Calculated properties

With r2SCAN meta-GGA, we obtain for Zr₆Rh₁₆Si₇ [Fm3̄m] a plasma frequency of 2.31 eV, a vF,rms of 2.41 ×10⁵ m/s and a product of resistivity and mean free path of 24.6 ×10⁻¹⁶ Ω m².